Calculated properties

Task: estimate the HSE12s result for TiRuNi2Ge2 (P4mm).
Answer: unit cell volume 79.09 Å³ and number of formula units Z 1

Task: estimate the DFT-PBEsol result for KAg2PS4 (I-42m).
Answer: unit cell volume 350.3 Å³ and number of formula units Z 2

Q: What does MACE-MPA-0 (machine-learned potential) give for PdCuSn2 (Pnnm)?
A: The unit cell volume is 161.0 Å³, the number of formula units Z is 2 and the volume per atom is 20.13 Å³.

Q: What does r2SCAN+D3(BJ) give for Ba2ClO3Sc (P4/nmm)?
A: The unit cell volume (Z = 2) is 259.1 Å³.

Q: What does MACE-MPA-0 (machine-learned potential) give for Ge2HfNbO6 (P4/mmm)?
A: The unit cell volume is 136.9 Å³, the number of atoms in the cell is 10 and the volume per atom is 13.69 Å³.

Q: What does DFT-r2SCAN give for O6PdSb2 (P42/mnm)?
A: The unit cell volume is 215.1 Å³ and the number of formula units Z is 2.

Task: estimate the PBE+U result for CsF7V2 (C2/c).
Answer: unit cell volume 659.6 Å³ and number of formula units Z 4

Q: What does DFT-HSE06 give for Au2GaTi (P4/mmm)?
A: The unit cell volume (4 atoms) is 68.03 Å³.

Q: What does r2SCAN+D3(BJ) give for C2ClNO (P-1)?
A: The unit cell volume (10 atoms) is 168.5 Å³.

Q: What does SevenNet-l3i5 (machine-learned potential) give for Al4Be5Fe2 (C2/m)?
A: The unit cell volume is 249.5 Å³ and the number of atoms in the cell is 22.

Task: estimate the DFT (LDA) result for Ga3AlAs4 (Pm).
Answer: unit cell volume 177.5 Å³ and number of formula units Z 1

Q: What does DFT-PBEsol give for GeSi (P3m1)?
A: The unit cell volume is 169.8 Å³, the number of atoms in the cell is 8 and the volume per atom is 21.23 Å³.

Task: estimate the r2SCAN+rVV10 result for Sb2STe2 (R3m).
Answer: unit cell volume (hexagonal axes) 444.3 Å³ and number of atoms in the cell 15

Q: What does DFT-PBEsol give for RbWN2 (Fd-3m)?
A: The unit cell volume (32 atoms) is 652.2 Å³.

Q: What does MACE-MPA-0 (machine-learned potential) give for B2 NiZn?
A: The unit cell volume is 24.14 Å³ and the number of formula units Z is 1.

Task: estimate the DFT (LDA) result for CsCl-type AlIr.
Answer: unit cell volume (2 atoms) 26.17 Å³ and volume per atom 13.08 Å³

Task: estimate the DFT-r2SCAN result for Al4CuIr2Ru (P4mm).
Answer: unit cell volume (Z = 1) 106.0 Å³

Task: estimate the DFT-PBEsol result for CN3Ti3V (P4mm).
Answer: unit cell volume (8 atoms) 73.71 Å³

Task: estimate the DFT-r2SCAN result for CuGa2Te4 (Aem2).
Answer: unit cell volume 822.7 Å³ and number of formula units Z 4

Task: estimate the SevenNet-0 (machine-learned potential) result for OScSi (R-3m).
Answer: unit cell volume (hexagonal axes, 18 atoms) 266.4 Å³

Q: What does r2SCAN+rVV10 give for B26Be2HfMg3 (P1)?
A: The unit cell volume is 266.6 Å³ and the number of atoms in the cell is 32.

Q: What does DFT-PBEsol give for Ba3Mg2S6Sr (Cm)?
A: The unit cell volume is 633.1 Å³, the number of atoms in the cell is 24 and the volume per atom is 26.38 Å³.

Task: estimate the PET-OMat-S (machine-learned potential) result for FeIrPt6 (I4/mmm).
Answer: unit cell volume (Z = 2) 241.3 Å³ and volume per atom 15.08 Å³

Task: estimate the DFT-r2SCAN result for Ag2BaS4Ti (I222).
Answer: unit cell volume 387.0 Å³, number of formula units Z 2 and volume per atom 24.19 Å³